PBEsol+DMFT predicts that FeCoSi [Pnma, #62] has an electronic heat capacity coefficient γ of 19.761 mJ/(mol K²).

PBEsol+DMFT gives BaMoSe3 [Pm-3m, #221] an electronic heat capacity coefficient γ of 12.675 mJ/(mol K²).

PBEsol+DMFT predicts that a (0 0 1) slab of Ni2SnSb [Pmmn, #59] (13.5 Å thick) has an electronic heat capacity coefficient γ of 6.712 mJ/(mol K²).

PBEsol+DMFT gives TiSnVS6 [P-31c, #163] an electronic heat capacity coefficient γ of 17.856 mJ/(mol K²).

PBEsol+DMFT predicts that ZrPtNi4 [F-43m, #216] has an electronic heat capacity coefficient γ of 23.562 mJ/(mol K²).

PBEsol+DMFT gives Rh6CuNiAl4 [I4/mmm, #139] an electronic heat capacity coefficient γ of 29.76 mJ/(mol K²).

PBEsol+DMFT predicts that LaNiAs2 [P4/nmm, #129] ((001)-plane biaxial strain: -1%) has an electronic heat capacity coefficient γ of 9.556 mJ/(mol K²).

PBEsol+DMFT gives the (100) surface of PdCo2Ge2 [P4/mbm] (10.2 Å film) an electronic heat capacity coefficient γ of 21.895 mJ/(mol K²).

PBEsol+DMFT gives ordered Mo0.5W0.5TiSi2 [Pmm2, #25] an electronic heat capacity coefficient γ of 4.888 mJ/(mol K²).

PBEsol+DMFT predicts that a (11-20) slab of NiAgCu2 [R3m, #160] (3.9 Å thick) has an electronic heat capacity coefficient γ of 12.560 mJ/(mol K²).

PBEsol+DMFT gives Lu2PdAg [P4/mmm] an electronic heat capacity coefficient γ of 5.436 mJ/(mol K²).

PBEsol+DMFT predicts that ZrMo [P4/nmm] has an electronic heat capacity coefficient γ of 4.534 mJ/(mol K²).

PBEsol+DMFT predicts that YNi4Cd [F-43m, #216] ((001)-plane biaxial strain: -1%) has an electronic heat capacity coefficient γ of 15.144 mJ/(mol K²).

PBEsol+DMFT predicts that Ti4MoIr3 [Fmmm] has an electronic heat capacity coefficient γ of 13.112 mJ/(mol K²).

PBEsol+DMFT gives Pb2SnNb3O9 [Cmmm, #65] (under +2.25% shear between [100] and [001]) an electronic heat capacity coefficient γ of 16.86 mJ/(mol K²).

PBEsol+DMFT predicts that CoRu3Sn8 [P422, #89] has an electronic heat capacity coefficient γ of 18.90 mJ/(mol K²).